First-principles data

Hf2CN (space group Pnnm, orthorhombic) / DFT (PBEsol) / unit cell volume (Z = 2) 94.88 Å³
ZrVBr6 (space group P-31m, trigonal) / SevenNet-l3i5+D3(BJ) (machine-learned potential) / unit cell volume (8 atoms) 238.2 Å³
Al16P8I13Br11 (space group P1, triclinic) / PBE0 / unit cell volume 1489 Å³ / number of formula units Z 1
MnNi3 (space group I4/mmm, tetragonal) / r2SCAN meta-GGA / unit cell volume 179.6 Å³ / number of formula units Z 4 / volume per atom 11.23 Å³
YNiC2 (space group Amm2, orthorhombic) / optB86b-vdW / unit cell volume (8 atoms) 96.32 Å³
MgO (space group F-43m, cubic) / r2SCAN meta-GGA / unit cell volume 94.72 Å³ / number of atoms in the cell 8
Ba8Zn4N4SbAs2P (space group Cm) / r2SCAN meta-GGA / unit cell volume 1063 Å³ / number of formula units Z 2
hexagonal ZrO (space group P-62m, hexagonal) / DFT (PBE) / unit cell volume 78.24 Å³ / number of atoms in the cell 6 / volume per atom 13.04 Å³
InGa2AlAs4 (space group Pm, monoclinic) / DFT (PBE) / unit cell volume 200.8 Å³ / number of formula units Z 1
Sc5InN6 (space group C2/m, monoclinic) / PET-OMat-S (machine-learned potential) / unit cell volume 282.5 Å³ / number of atoms in the cell 24
Nd2CuO4-type La2PdO4 / MACE-MPA-0 (machine-learned potential) / unit cell volume (14 atoms) 214.0 Å³
LaCoSn2 (space group Cmcm, orthorhombic) / r2SCAN meta-GGA / unit cell volume (Z = 8) 749.8 Å³